| Compound | Symmetry | Case | Method | Remark | Result |
|---|---|---|---|---|---|
| CaCu₃Zn₂ | Cmcm | - | r²SCAN | - | nearest neighbours (Cu–Cu) 2.46 Å; nearest neighbours (Cu–Zn) 2.46 Å; nearest neighbours (Ca–Cu) 3.01 Å |
| SnGe3O8 | Immm | Sb on Sn's site, in the growth that favours it most | r²SCAN with HSE06 band edges | further charges may be stable | formation energy with Fermi level at valence band top (charge +1) -2.90 eV |
| ordered In₀.₅Ga₀.₅P₀.₅As₀.₅ | Pmm2 | -3.6% [001] uniaxial strain | LDA | - | volume 23.2 Å³/atom |
| 6H-perovskite Ba₃MgSb₂O₉ | - | 300 K | r²SCAN | - | lattice thermal conductivity (a) 3.1 W/(m K); lattice thermal conductivity (b) 3.1 W/(m K); lattice thermal conductivity (c) 3.4 W/(m K) |
| CsVO(PO₄) | P2₁2₁2₁ | - | HSE06 | - | calculated least direct gap 4.38 eV |
| Y₃Ni₃Zn | Cmcm | - | r²SCAN | - | interband ε2 (3 eV) 13; interband ε2 (5 eV) 4.8 |
| CaTeO₄ | Pbcn | 600 K | r²SCAN | - | median free path (heat carriers) 24 nm; median speed (heat carriers) 2.6 km/s; median lifetime (heat carriers) 7.8 ps |
| Ba2ScHO3 | I4mm | at 600 K | r²SCAN | - | frequency below which heat is carried (50%) 48 cm-1; frequency below which heat is carried (90%) 328 cm-1 |
| BaAu₂Sn₂ | I4/mmm | - | r²SCAN | - | resistivity times mean free path along worst axis 16.9 ×10⁻¹⁶ Ω m² |
| wurtzite MgTe | - | sheared by +3.6% between the [1-100] and [11-20] axes | r²SCAN+rVV10 | - | mean electron mass 0.19 m_e |
| La₂ZnO₄ | Pnma | - | r²SCAN | - | isochoric specific heat at 298 K 0.362 J/(g K) |
| La₆SbPSe₄ | C2/m | - | PBEsol | - | volume 28.2 Å³/atom |
| BaIn4Ga3 | P4/mmm | - | r²SCAN+SOC | - | density of states within about 0.4 eV of the Fermi level 0.308 states/eV per atom |
| Sc2Ga3Al3 | Pmmm | - | r²SCAN | - | interband ε2 (0.5 eV) 19; interband ε2 (0.75 eV) 12; interband ε2 (1 eV) 15; interband ε2 (1.25 eV) 16; interband ε2 (1.5 eV) 23; interband ε2 (2 eV) 40 |
| SrPd₂InSn | P4/nmm | - | r²SCAN | - | electrons per atom (filled shells, Pd 4d) 9.4; band centre from the Fermi level (filled shells, Pd 4d) -3.18 eV; electrons per atom (filled shells, In 5s) 1.3; band centre from the Fermi level (filled shells, In 5s) -5.58 eV; electrons per atom (filled shells, In 5p) 2.2; band centre from the Fermi level (filled shells, In 5p) -2.63 eV |
| Cr₅NiRh₆ | Immm | - | r²SCAN | - | states at the Fermi level 0.78 per eV per atom |
| C₂₆H₃₂B₂N₂P₂ | P-1 | - | r²SCAN+rVV10 | - | energy above hull 213 meV/atom; cohesive energy 4.79 eV/atom; density 1.23 g/cm³ |
| Ti₂Ni₂Ga | P4/mbm | - | r²SCAN | - | quadrupole coupling size (Ni) 17.9 MHz; highest NQR line (Ni) 9.16 MHz; field gradient Vzz (Ga) 6.88 ×10²¹ V/m²; field gradient's asymmetry (Ga) 0.00; quadrupole coupling size (Ga) 28.4 MHz; highest NQR line (Ga) 14.2 MHz |
| C6H10INO2 | P-1 | - | M06-SX | - | calculated band gap 5.46 eV |
| Mn(BF₄)₂ | Pnma | - | r²SCAN+U | - | density 3.01 g/cm³ |
| Gd₂BiO₂(001)/CuGaO₂(01-12) | - | - | r²SCAN+rVV10 | this method failed a lab check: work of separation | work of separation 1.88 J/m² |
| ordered In₀.₂₅Al₀.₇₅P | P-43m | point defect Sn_In | r²SCAN with HSE06 band edges | further charges may be stable | unpaired electrons (charge +1) 0.00; unpaired electrons (charge 0) 1 |
| Sc₃CoAg₂ | Cmmm | - | r²SCAN | - | density of states within about 0.4 eV of the Fermi level 0.714 states/eV per atom |
| GdMn₄Al₈ | I4/mmm | - | r²SCAN | - | site moments (Gd) -7.23 μB; site moments (Mn) 2.92 μB |